Computed values

According to DFT (PBEsol), AlIrLu in P-62m, no. 189 (at the lattice parameters of UIrAl) has a mean distance to the nearest neighbour of 2.686 Å and a mean distance from the Lu site to its 15 nearest neighbours of 3.168 Å. According to r2SCAN meta-GGA, B20 NiSi in P213 (+1.5% shear strain between [001] and [110]) has a mean distance to the nearest neighbour of 2.334 Å, a shortest distance from Ni to its first shell of neighbours of 2.324 Å and a longest distance from Ni to its first shell of neighbours of 2.427 Å. At the r2SCAN meta-GGA level, BaGa5Ir2 in Immm, no. 71 ([001], [100] shear strain component = +3%) shows a mean distance to the nearest neighbour of 2.570 Å, a shortest distance from Ba to its first shell of neighbours of 3.541 Å and a longest distance from Ba to its first shell of neighbours of 4.285 Å. At the r2SCAN meta-GGA level, F6KRu in R-3, no. 148 shows a mean distance to the nearest neighbour of 1.963 Å. According to DFT (PBEsol), the DyInPd2(110) surface in Fm-3m, no. 225 (4.7 Å thick film) has a mean distance to the nearest neighbour of 2.753 Å, a distance between the film's outermost nuclei of 2.822 Å and a shortest distance between two atoms of 2.746 Å. At the r2SCAN meta-GGA level, the NbTi(110) surface in I4/mmm, no. 139 (4.9 Å thick film) shows a mean distance to the nearest neighbour of 2.720 Å, a distance between the film's outermost nuclei of 2.958 Å and a shortest distance between two atoms of 2.717 Å. At the HSE06 hybrid DFT level, CuGaSiTe4 in I-4, no. 82 (at the lattice parameters of CuInSiTe4) shows a mean distance to the nearest neighbour of 2.577 Å and a mean distance from the Ga site to its 4 nearest neighbours of 2.678 Å. According to r2SCAN meta-GGA, AlBa3O in Pm-3m, no. 221 (at the lattice parameters of Ca3AlO) has a mean distance to the nearest neighbour of 2.611 Å and a mean distance from the Ba site to its 2 nearest neighbours of 2.412 Å. At the r²SCAN+rVV10 level, Pb2Se3 in R-3c, no. 167 ((0001)-plane biaxial strain: +1%, cell clamped out of plane) shows a mean distance to the nearest neighbour of 2.893 Å, a shortest distance from Se to its first shell of neighbours of 2.893 Å and a longest distance from Se to its first shell of neighbours of 2.989 Å. At the r2SCAN meta-GGA level, inverse perovskite Ba3GeO in Pnma, no. 62 ([001], [100] shear strain component = +3.6%) shows a mean distance to the nearest neighbour of 2.849 Å, a shortest distance from O to its first shell of neighbours of 2.700 Å and a longest distance from O to its first shell of neighbours of 2.790 Å. According to r2SCAN meta-GGA, Mo3PtB4 in Pmmm (+1.5% uniaxial strain along [100], other dimensions held) has a mean distance to the nearest neighbour of 2.078 Å, a shortest distance from Pt to its first shell of neighbours of 2.369 Å and a longest distance from Pt to its first shell of neighbours of 2.369 Å. At the r2SCAN meta-GGA level, the Ba2La4O2Sb3(101) surface in I4/mmm, no. 139 (14.5 Å thick film) shows a mean distance to the nearest neighbour of 2.760 Å, a distance between the film's outermost nuclei of 13.67 Å and a shortest distance between two atoms of 2.369 Å. According to HSE06 hybrid DFT, β-cristobalite O2Si in I-42d, no. 122 ([100], [001] shear strain component = +2.25%) has a mean distance to the nearest neighbour of 1.609 Å, a shortest distance from Si to its first shell of neighbours of 1.609 Å and a longest distance from Si to its first shell of neighbours of 1.610 Å. At the r2SCAN meta-GGA level, CdHg3Zn2Se6 in P3m1 (on the lattice of CdHg3Zn2S6) shows a mean distance to the nearest neighbour of 2.445 Å and a mean distance from the Se site to its 4 nearest neighbours of 2.492 Å. At the r2SCAN meta-GGA level, the B2Co2Nb(010) surface in Cmc21, no. 36 (14.2 Å thick film) shows a mean distance to the nearest neighbour of 2.028 Å, a distance between the film's outermost nuclei of 12.65 Å and a shortest distance between two atoms of 1.770 Å. According to r2SCAN meta-GGA, the CoGaRuZr(110) surface in F-43m, no. 216 (6.5 Å thick film) has a mean distance to the nearest neighbour of 2.563 Å, a distance between the film's outermost nuclei of 4.443 Å and a shortest distance between two atoms of 2.453 Å. According to HSE06 hybrid DFT, Al2As3In2P in Cmm2, no. 35 ((001)-plane biaxial strain: +3%, cell clamped out of plane) has a mean distance to the nearest neighbour of 2.521 Å, a shortest distance from In to its first shell of neighbours of 2.611 Å and a longest distance from In to its first shell of neighbours of 2.660 Å. According to r2SCAN meta-GGA, the (10-11) surface of GaGeSb in R-3m (14.5 Å film) has a mean distance to the nearest neighbour of 2.531 Å, a distance between the film's outermost nuclei of 13.44 Å and a shortest distance between two atoms of 2.450 Å. At the r2SCAN meta-GGA level, O4SiSn in Cmmm, no. 65 (uniaxial strain ∥ [001]: +2%, transverse dimensions constant) shows a mean distance to the nearest neighbour of 1.847 Å, a shortest distance from O to its first shell of neighbours of 1.756 Å and a longest distance from O to its first shell of neighbours of 2.282 Å. According to HSE06 hybrid DFT, the BaCINO(001) surface in Pnma, no. 62 (5.9 Å thick film) has a mean distance to the nearest neighbour of 1.941 Å, a distance between the film's outermost nuclei of 4.394 Å and a shortest distance between two atoms of 1.188 Å. According to r2SCAN meta-GGA, CNi2 in P42/mnm, no. 136 (at the lattice parameters of Ni2N) has a mean distance to the nearest neighbour of 1.886 Å and a mean distance from the C site to its 6 nearest neighbours of 1.905 Å. According to HSE06 hybrid DFT, Hf2KLaO6 in P4/mmm, no. 123 (at the lattice parameters of KLaTi2O6) has a mean distance to the nearest neighbour of 2.094 Å and a mean distance from the Hf site to its 6 nearest neighbours of 1.961 Å. At the DFT (PBEsol) level, CuNiRh4 in P3m1, no. 156 (uniaxial strain ∥ [0001]: -2.4%, transverse dimensions constant) shows a mean distance to the nearest neighbour of 2.548 Å, a shortest distance from Ni to its first shell of neighbours of 2.502 Å and a longest distance from Ni to its first shell of neighbours of 2.651 Å. According to r2SCAN meta-GGA, NbTaV4 in F-43m, no. 216 (at the lattice parameters of ZrNbV4) has a mean distance to the nearest neighbour of 2.700 Å and a mean distance from the Ta site to its 16 nearest neighbours of 3.029 Å. At the r2SCAN meta-GGA level, CdCu2PbS2Se2 in C2, no. 5 (at the lattice parameters of Cu2CdGeS2Se2) shows a mean distance to the nearest neighbour of 2.316 Å and a mean distance from the Pb site to its 4 nearest neighbours of 2.570 Å. At the r2SCAN meta-GGA level, CaO4Ti2 in Cmcm, no. 63 ([100], [001] shear strain component = +3%) shows a mean distance to the nearest neighbour of 2.046 Å, a shortest distance from O to its first shell of neighbours of 1.966 Å and a longest distance from O to its first shell of neighbours of 2.415 Å. According to DFT (PBEsol), the Fe3Ge(311) surface in Pm-3m, no. 221 (5.4 Å thick film) has a mean distance to the nearest neighbour of 2.431 Å, a distance between the film's outermost nuclei of 4.335 Å and a shortest distance between two atoms of 2.389 Å. According to HSE06 hybrid DFT, Ruddlesden-Popper Ba2O4Sn ([001], [100] shear strain component = +1.5%) has a mean distance to the nearest neighbour of 2.229 Å, a shortest distance from O to its first shell of neighbours of 2.058 Å and a longest distance from O to its first shell of neighbours of 2.076 Å. According to r2SCAN meta-GGA, NiSi4Ti in F222, no. 22 (at the lattice parameters of TiNiGe4) has a mean distance to the nearest neighbour of 2.507 Å and a mean distance from the Si site to its first shell of neighbours of 2.843 Å. According to HSE06 hybrid DFT, Na2AgTlF6 in R3 (-3% biaxial strain in the (11-20) plane, other dimensions held) has a mean distance to the nearest neighbour of 2.191 Å, a shortest distance from Na to its first shell of neighbours of 2.206 Å and a longest distance from Na to its first shell of neighbours of 2.356 Å. According to DFT (PBEsol), the FOSm(010) surface in Pnma, no. 62 (7.4 Å thick film) has a mean distance to the nearest neighbour of 2.255 Å, a distance between the film's outermost nuclei of 5.754 Å and a shortest distance between two atoms of 2.194 Å. At the r2SCAN meta-GGA level, the (100) surface of CeCu2Si2 in I4/mmm (8.1 Å film) shows a mean distance to the nearest neighbour of 2.482 Å, a distance between the film's outermost nuclei of 6.216 Å and a shortest distance between two atoms of 2.315 Å.